* tetragonal ordered Hf$_{0.2}$Zr$_{0.8}$C in I4/mmm, element: C: r2SCAN, harmonic one-dimensional root-mean-square displacement of carbon at 298 K from r2SCAN 0.06 angstrom